With DFT-PBEsol, we obtain for YCu (Pm-3m) an isotropically averaged linear thermal expansion coefficient (TEC) at room temperature of 12.96 ×10⁻⁶ K⁻¹, a Grüneisen γ(300 K) of 1.481, a molar heat capacity at constant pressure and 300 K of 50.36 J/(mol K) and a S at 298.15 K of 86.00 J/(mol K). With PET-MAD, by thermodynamic integration, we obtain for YLF (F$_{4}$LiY) a melting point predicted by a universal machine-learning interatomic potential of 1068 K, a heat of fusion by a universal potential of 64.8 kJ/mol and a ΔV/V on melting (uMLIP) of 5.6 %. Experiment gives it a melting point of 842 °C (single crystal). With DFT-PBEsol, we obtain for Mo$_{3}$Ni (Pm$\bar{3}$m) a lowest Γ-point phonon frequency excluding acoustic modes (imaginary reported as negative) of 191.2 cm-1, an isotropically averaged linear thermal expansion coefficient (TEC) at room temperature of 7.484 ×10⁻⁶ K⁻¹, a Grüneisen γ(300 K) of 2.086, a molar heat capacity at constant pressure and 300 K of 97.32 J/(mol K) and a S at 298.15 K of 128.40 J/(mol K). With PET-OMAD-S (machine-learned potential), we obtain for PS$_{3}$Y$_{4}$ (Pm$\bar{3}$m) an isotropically averaged linear thermal expansion coefficient (TEC) at room temperature of 11.64 ×10⁻⁶ K⁻¹, a Grüneisen γ(300 K) of 1.744, a molar heat capacity at constant pressure and 300 K of 185.76 J/(mol K) and a S at 298.15 K of 230.24 J/(mol K).